Computed values

* Hf2S3 (C2/m): r2SCAN meta-GGA elastic constant (C46) 18.0 GPa